Within r²SCAN, Ba<sub>7</sub>Rh<sub>3</sub> (P6<sub>3</sub>mc, #186) is found to have an energy of formation of -0.17 eV/atom. Within r²SCAN, RuRhCuGe (F-43m, #216) is found to have an energy of formation of -0.19 eV/atom. Within r²SCAN+U, Sr<sub>3</sub>FeGe<sub>2</sub>O<sub>9</sub> (P-3m1, #164) is found to have an energy of formation of -2.41 eV/atom. Within r²SCAN, PbHg<sub>2</sub>F<sub>6</sub> (P321, #150) is found to have an energy of formation of -1.91 eV/atom. KNiH3 (Pm-3m) was studied in r²SCAN, where its energy of formation equals -0.11 eV/atom. TiCo<sub>5</sub> (Cmmm, #65) was studied in r²SCAN, where its energy of formation equals -0.10 eV/atom. Al<sub>2</sub>SnSe<sub>4</sub> (Cccm, #66) was studied in PBEsol, where its energy of formation equals -0.71 eV/atom. ScBeCCl (P6<sub>3</sub>mc, #186) was studied in r²SCAN, where its energy of formation equals -1.02 eV/atom. GaNb<sub>7</sub>O<sub>12</sub> (P1, #1) was studied in r²SCAN, where its energy of formation equals -2.39 eV/atom. CuInHfSe3 (Cmcm) was studied in r²SCAN, where its energy of formation equals -0.93 eV/atom. B<sub>3</sub>N<sub>2</sub>Sb (R32, #155) was studied in r²SCAN+rVV10, where its energy of formation equals -0.41 eV/atom. Within PBEsol, LiScSeTe (P3m1, #156) is found to have an energy of formation of -1.34 eV/atom. Hf<sub>2</sub>Co<sub>4</sub>Ga<sub>3</sub> (C2/m, #12) was studied in r²SCAN, where its energy of formation equals -0.36 eV/atom. InAl<sub>3</sub>N<sub>3</sub>P (Pm, #6) was studied in optB86b-vdW (remark: doubtful: it includes the strain energy of another functional's geometry), where its energy of formation equals -0.85 eV/atom. Within r²SCAN, BaZr<sub>2</sub>N<sub>3</sub> (Immm, #71) is found to have an energy of formation of -1.63 eV/atom. Within LDA, BaPtSe (P6<sub>3</sub>/mmc, #194) (remark: doubtful: it includes the strain energy of another functional's geometry) is found to have an energy of formation of -1.15 eV/atom. GePbC (P-3m1, #164) was studied in SevenNet-l3i5 (machine-learned potential) (remark: doubtful: it includes the strain energy of another functional's geometry), where its energy of formation equals 0.83 eV/atom. ordered SrAuAs<sub>0.25</sub>P<sub>0.75</sub> (Imm2, #44) was studied in r²SCAN (remark: doubtful: it includes the strain energy of another functional's geometry), where its energy of formation equals -0.95 eV/atom. tetragonal NdCu2Ge2 (I4/mmm, No. 139) was studied in r²SCAN, where its energy of formation equals -0.59 eV/atom. Ca<sub>4</sub>AgAu<sub>2</sub> (Cm, #8) was studied in r²SCAN, where its energy of formation equals -0.57 eV/atom. SrCu<sub>2</sub>Ag<sub>3</sub> (P6/mmm, #191) was studied in r²SCAN, where its energy of formation equals -0.08 eV/atom. Within r²SCAN, Nb<sub>6</sub>Mo<sub>5</sub>Cr (Immm, #71) is found to have an energy of formation of -0.07 eV/atom. CsLiSeO3·2H2O (Cm) was studied in r²SCAN, where its energy of formation equals -1.36 eV/atom. Within r²SCAN, La<sub>2</sub>YbPdPt<sub>2</sub>Sn<sub>3</sub> (Amm2, #38) is found to have an energy of formation of -1.07 eV/atom.